Q: What does r2SCAN give for LiEuF3 (space group Pm-3m)?
A: The total magnetization is 7.0 μB per formula unit.

Q: What does r2SCAN give for Mg3Gd2Ni2 (space group Cmmm) (remark: other calculations of this phase find no net moment)?
A: The total magnetization is 14.71 μB per formula unit.

Task: estimate the PBEsol result for Ti2Co3Al (space group Cmmm).
Answer: total magnetization 1.72 μB per formula unit

Q: What does r2SCAN+rVV10 give for NiIr2Zn5 (space group Pbam)?
A: The total magnetization is 0.00 μB per formula unit.